formula, symmetry, theory, result
Cs₃Rb₂BaBr₆, No. 12, r²SCAN+rVV10, formation energy relative to the convex hull 69 meV per atom; cohesive energy 3.20 eV/atom; DOS at EF 0.36 per eV per atom; γ_bare 10.2 mJ/(mol K²); density 3.83 g/cm^3
Cs₂UW₃O₁₂, No. 10, r²SCAN+U, formation energy relative to the convex hull 19 meV per atom; DOS at EF 0.07 per eV per atom; γ_bare 3.1 mJ/(mol K²); density 7.01 g/cm^3; total DOS at the Fermi energy calculated with SOC 0.09 per eV per atom
La₂ZrCo, No. 62, r²SCAN, formation energy relative to the convex hull 233 meV per atom; cohesive energy 4.50 eV/atom; DOS at EF 1.20 per eV per atom; γ_bare 11.32 mJ/(mol K²); density 6.74 g/cm^3
Mg4Au5Ge, P4/mmm, r²SCAN, formation energy relative to the convex hull 70 meV per atom; cohesive energy 3.22 eV/atom; DOS at EF 0.26 per eV per atom; γ_bare 6.1 mJ/(mol K²); density 10.88 g/cm^3; formation energy per atom including spin-orbit coupling -0.444 eV/atom
K₄(O₂)₃, No. 9, r²SCAN, formation energy relative to the convex hull 0.0 meV per atom; cohesive energy 3.09 eV/atom; DOS at EF 0.43 per eV per atom; γ_bare 10.0 mJ/(mol K²); density 2.50 g/cm^3
MnSnSe₄, No. 10, r²SCAN+rVV10, formation energy relative to the convex hull 44 meV per atom; cohesive energy 3.48 eV/atom; DOS at EF 0.11 per eV per atom; γ_bare 1.56 mJ/(mol K²); density 5.62 g/cm^3; formation energy per atom including spin-orbit coupling -0.518 eV/atom
Y₄PtS₃, No. 65, r²SCAN, formation energy relative to the convex hull 37 meV per atom; cohesive energy 5.89 eV/atom; DOS at EF 0.45 per eV per atom; γ_bare 8.40 mJ/(mol K²); density 6.05 g/cm^3; formation energy per atom including spin-orbit coupling -2.007 eV/atom
Zr₃RuAl₃Si₂, No. 189, r²SCAN, formation energy relative to the convex hull 66 meV per atom; cohesive energy 5.60 eV/atom; DOS at EF 0.52 per eV per atom; γ_bare 11.07 mJ/(mol K²); density 5.58 g/cm^3
CaAg₂In, No. 225, r²SCAN, formation energy relative to the convex hull 31 meV per atom; cohesive energy 2.87 eV/atom; DOS at EF 0.41 per eV per atom; γ_bare 3.84 mJ/(mol K²); density 7.17 g/cm^3
Ba₄In₃, No. 15, r²SCAN, formation energy relative to the convex hull 89 meV per atom; cohesive energy 2.62 eV/atom; DOS at EF 0.84 per eV per atom; γ_bare 13.93 mJ/(mol K²); density 5.25 g/cm^3
Ta4Ir, I4/m, r²SCAN, formation energy relative to the convex hull 94 meV per atom; cohesive energy 8.13 eV/atom; DOS at EF 0.55 per eV per atom; γ_bare 6.45 mJ/(mol K²); density 17.79 g/cm^3; formation energy per atom including spin-orbit coupling -0.354 eV/atom
Ti₅ZnBi₂, No. 140, r²SCAN, formation energy relative to the convex hull 12 meV per atom; cohesive energy 3.92 eV/atom; DOS at EF 0.63 per eV per atom; γ_bare 11.92 mJ/(mol K²); density 8.07 g/cm^3; formation energy per atom including spin-orbit coupling -0.212 eV/atom
Ti₃Rh₂Cu, No. 65, r²SCAN, formation energy relative to the convex hull 42 meV per atom; cohesive energy 5.37 eV/atom; DOS at EF 0.72 per eV per atom; γ_bare 10.14 mJ/(mol K²); density 7.84 g/cm^3
ScHfCoNi, No. 216, r²SCAN, formation energy relative to the convex hull 66 meV per atom; cohesive energy 5.32 eV/atom; DOS at EF 0.70 per eV per atom; γ_bare 6.60 mJ/(mol K²); density 8.97 g/cm^3; formation energy per atom including spin-orbit coupling -0.379 eV/atom
Mn₄CoRu₃, No. 123, r²SCAN, formation energy relative to the convex hull 26 meV per atom; cohesive energy 4.69 eV/atom; DOS at EF 0.63 per eV per atom; γ_bare 11.84 mJ/(mol K²); density 9.30 g/cm^3
AgGa₄, No. 74, r²SCAN, formation energy relative to the convex hull 98 meV per atom; cohesive energy 2.75 eV/atom; DOS at EF 0.35 per eV per atom; γ_bare 4.15 mJ/(mol K²); density 7.27 g/cm^3